First-principles data

Q: What does DFT (r2SCAN) give for PrNi5 [P6/mmm]?
A: The Pr site magnetic moment without 4f moments is -0.07 μB.